Calculations on Ni8Cu3Ga4Sn2Ge2 in Pm with r2SCAN meta-GGA yield a unit cell volume (19 atoms) of 261.2 Å³ and a volume per atom of 13.75 Å³.

With r²SCAN+U, we obtain for orthorhombic VPuO$_3$ in No. 62 a volume of the unit cell (20 atoms) of 235.8 Å³ and a volume per atom of 11.79 Å³.

Calculations on rhombohedral Fe$_2$As in No. 166 with r2SCAN meta-GGA yield a cell volume V (hexagonal axes) of 740.3 Å³ and a number of formula units Z of 18.

Calculations on tetragonal SnHg$_2$SiP$_4$ in No. 82 with DFT-LDA yield a unit cell volume of 360.0 Å³ and a number of formula units Z of 2.